Formula  Space group  Method  Remark  Result
Fm-3m Al(110) on Cmce KO(111)  -  r2SCAN+rVV10 with HSE06 band edges  this method failed a lab check: a barrier's change between two metals on one substrate  electron barrier 3.26 eV; hole barrier 0.981 eV
Ir₅Ta₄  I4/mmm  r2SCAN  -  plasma frequency 3.28 eV; rms Fermi velocity 3.21 ×10⁵ m/s; resistivity times mean free path 16.2 ×10⁻¹⁶ Ω m²; lowest plasma frequency 2.73 eV; highest plasma frequency 4.15 eV; resistivity times mean free path along best axis 10.6 ×10⁻¹⁶ Ω m²